First-principles data

compound	symmetry	method	result
silver tetrafluoroborate (AgBF4)	Cmcm	r²SCAN+D3(BJ)-ATM	cell volume 315.8 Å³; number of formula units Z 4; volume per atom 13.16 Å³
Ti2TaCrN3	C2/m	r²SCAN	unit-cell volume 149.7 Å³; number of formula units Z 2; volume per atom 10.69 Å³
RhBi2	C2/m	SevenNet-l3i5 (machine-learned potential)	unit cell volume (Z = 4) 309.3 Å³
WMo2Ge6	Immm	PET-OMat-S (machine-learned potential)	volume of the conventional unit cell 277.3 Å³; number of formula units Z 2